Within r2SCAN, Sn2C in Cmcm is found to have a cell volume of 861.5 Å³ and a number of atoms in the cell of 36. lithium bismuthate in R-3c was studied in PBEsol, where its cell volume (hexagonal axes, Z = 6) equals 359.8 Å³. Within optB86b-vdW, alpha-cobaltous iodide in P-3m1 is found to have a cell volume (Z = 1) of 81.12 Å³. molybdenum monophosphide in P6_3/mmc was studied in PBEsol, where its cell volume equals 113.3 Å³ and its number of formula units Z equals 4. Within r2SCAN, rhombohedral La2Co7 is found to have a cell volume (hexagonal axes) of 833.8 Å³, a number of formula units Z of 6 and a volume per atom of 15.44 Å³. 3R-niobium(IV) sulfide was studied in GFN1-xTB (tight binding) (remark: doubtful: it relaxed to a cell whose proportions differ from the given one's by over 8%), where its cell volume (hexagonal axes) equals 143.1 Å³, its number of atoms in the cell equals 9 and its volume per atom equals 15.90 Å³. Within EAM (force field), FeCo3Pd2 in P-3m1 is found to have a cell volume of 75.93 Å³, a number of formula units Z of 1 and a volume per atom of 12.65 Å³. Within r2SCAN, Y2NiGe (yttrium nickel germanide) in Amm2 is found to have a cell volume (8 atoms) of 173.4 Å³.